ZrY₅N₆ (No. 12) by r²SCAN => elastic constant C44 139 GPa, elastic constant C55 139 GPa, elastic constant C66 137 GPa, elastic constant C15 -2.6 GPa, elastic constant C25 2.3 GPa, elastic constant C35 -0.4 GPa
Sc₇SbS₅ (No. 63) by r²SCAN => distance between the nearest scandium and sulfur atoms 2.51 angstrom, distance between the nearest scandium and antimony atoms 2.88 angstrom
Bi12TiO20 (I23), (110) surface, ending in half a plane of Bi over 3 O by r²SCAN => calculated band gap at the surface 2.74 eV
IrSbS₄ (No. 12) by HSE06 + SOC => S_undoped(900 K) 62 μV/K